Crystal	Method	Barrier height for holes going from AlSb to Cu2O [eV]	Barrier height for electrons going from Cu2O to AlSb [eV]
zinc-blende AlSb(110)/cuprite Cu2O(110) heterojunction, coincidence cell 2	r2SCAN+rVV10 with HSE06 band edges	1.00	0.605